- Li2CN2 in I4/mmm: r2SCAN volume of the unit cell 116.4 Å³, number of atoms in the cell 10, volume per atom 11.64 Å³
- orthorhombic CoNi₂GeAs in Pnma: r2SCAN volume of the unit cell 252.4 Å³, number of atoms in the cell 20
- Rb2Pd2US4 in C2/m: r2SCAN volume of the unit cell 435.1 Å³, number of atoms in the cell 18
- tetragonal Ca-Y-Pt compound Ca₂YPt in P4mm: r2SCAN volume of the unit cell 121.8 Å³, number of atoms in the cell 4
- hexagonal WZrSe₄ (tungsten zirconium selenide) in P6̄m2: optB88-vdW volume of the unit cell (Z = 1) 141.4 Å³
- frohbergite (FeTe₂): PBE volume of the unit cell (6 atoms) 128.2 Å³, volume per atom 21.36 Å³
- rhombohedral CuVN₂ (copper vanadium nitride) in R3̄m: r2SCAN+D3(BJ)-ATM volume of the unit cell (hexagonal axes, 12 atoms) 108.3 Å³
- monoclinic RuPtO₄ (ruthenium platinum oxide) in P2₁/c: r2SCAN volume of the unit cell (Z = 2) 127.6 Å³